Computed values

When 3C-SiC (F-43m) is calculated with DFT (r2SCAN), the cell volume is 82.61 Å³, the number of formula units Z is 4 and the volume per atom is 10.33 Å³. When orthorhombic Al₅GeRu₆ (Cmmm, no. 65) is calculated with DFT-PBEsol, the conventional cell volume (Z = 2) is 317.4 Å³. When hexagonal caesium manganese fluoride (P6₃/mmc, no. 194) is calculated with r2SCAN+U, the unit cell volume is 509.4 Å³ and the number of atoms in the cell is 30. We ran DFT-PBEsol on BeZrF6 (Pnma) and found that its unit cell volume (32 atoms) is 415.4 Å³ and its volume per atom is 12.98 Å³. We ran DFT-PBE on LiYS2 (R-3m) and found that its unit cell volume (hexagonal axes, Z = 3) is 244.9 Å³ and its volume per atom is 20.41 Å³. We ran DFT (r2SCAN) on cubic Ba₂CuO₆Sb (Fm3̄m, no. 225) and found that its unit cell volume is 527.2 Å³ and its number of atoms in the cell is 40. We ran DFT-PBE on Pb2MgSSe2 (Immm) and found that its unit-cell volume (12 atoms) is 320.4 Å³. When orthorhombic GeSi₄ (Imma, no. 74) is calculated with GFN1-xTB (tight binding), the unit-cell volume is 447.4 Å³ and the number of formula units Z is 4. We ran DFT-PBEsol on seifertite (silicon(IV) oxide) (Pbcn, no. 60) and found that its unit-cell volume (Z = 4) is 92.69 Å³. We ran DFT (r2SCAN) on Y2LuAlS6 (R3) and found that its unit cell volume (hexagonal axes) is 677.6 Å³ and its number of atoms in the cell is 30. We ran DFT-PBE on monoclinic LiN₂O₇Sc (C2, no. 5) and found that its unit cell volume (Z = 2) is 225.7 Å³. We ran DFT-PBE on TaFePt (P-62m) and found that its volume of the conventional unit cell (9 atoms) is 136.4 Å³. We ran GFN1-xTB (tight binding) on trigonal Ge₅Si₃ (P3m1, no. 156) and found that its volume of the unit cell (8 atoms) is 187.0 Å³. We ran DFT (r2SCAN) on tetragonal AlAs₄BGaIn (I4̄, no. 82) and found that its volume of the conventional unit cell is 343.0 Å³ and its number of atoms in the cell is 16. When monoclinic BiNa₂Se₂Te₂Y (P2/m, no. 10) is calculated with DFT-PBEsol, the unit cell volume (Z = 1) is 230.7 Å³. We ran Stillinger-Weber (force field) on trigonal CdS₂Te₂Zn₃ (P3m1, no. 156) and found that its unit-cell volume (8 atoms) is 201.4 Å³ and its volume per atom is 25.17 Å³. We ran DFT-PBEsol on rhombohedral Na₂NbO₆Ta (R3̄, no. 148) and found that its cell volume (hexagonal axes) is 357.6 Å³ and its number of formula units Z is 3. When tetragonal PbTe₃Tl₄ (I4/mcm, no. 140) is calculated with rVV10, the cell volume V is 1096 Å³ and the number of atoms in the cell is 32. We ran HSEsol on half-Heusler IrSbZr and found that its cell volume is 245.4 Å³, its number of atoms in the cell is 12 and its volume per atom is 20.45 Å³. We ran DFT (r2SCAN) on rhombohedral Co₂Fe₅Pt (R3m, no. 160) and found that its unit cell volume (hexagonal axes, 24 atoms) is 292.4 Å³. We ran DFT (r2SCAN) on ZnZr4N2S (P-6m2) and found that its unit cell volume is 124.5 Å³, its number of formula units Z is 1 and its volume per atom is 15.56 Å³. When orthorhombic GeIr₂Sb (Pmc2₁, no. 26) is calculated with DFT (r2SCAN), the cell volume (Z = 2) is 139.4 Å³. We ran DFT (r2SCAN) on orthorhombic OSc₆ (Pnma, no. 62) and found that its volume of the unit cell is 585.8 Å³, its number of atoms in the cell is 28 and its volume per atom is 20.92 Å³. We ran DFT-PBE on monoclinic Bi₄Nb₃Ta (C2, no. 5) and found that its volume of the conventional unit cell (16 atoms) is 371.0 Å³. When tetragonal Br₂ClCsSn (P4/mmm, no. 123) is calculated with DFT-PBE, the unit-cell volume is 196.6 Å³ and the number of formula units Z is 1. When trigonal I₆MgNaY (P312, no. 149) is calculated with SevenNet-l3i5+D3(BJ) (machine-learned potential), the unit cell volume (9 atoms) is 335.5 Å³. We ran DFT (r2SCAN) on tetragonal Ac₂Cs₂O₁₀Ti₃ (I4/mmm, no. 139) and found that its unit-cell volume (Z = 2) is 508.0 Å³. We ran DFT (r2SCAN) on FeMo3S4 (P-1) and found that its volume of the conventional unit cell (16 atoms) is 271.5 Å³. When PbSnSTe (P4/mmm) is calculated with PET-OMat-S (machine-learned potential), the unit-cell volume is 121.3 Å³ and the number of atoms in the cell is 4. We ran DFT (r2SCAN) on tetragonal MnScZr₂ (I4/mmm, no. 139) and found that its unit-cell volume (8 atoms) is 170.6 Å³. We ran DFT (r2SCAN) on CuAl2-type titanium dinitride and found that its conventional cell volume is 98.88 Å³ and its number of atoms in the cell is 12. When monoclinic HfPtZn (P2₁/m, no. 11) is calculated with PET-OMat-S (machine-learned potential), the cell volume V (Z = 2) is 104.0 Å³.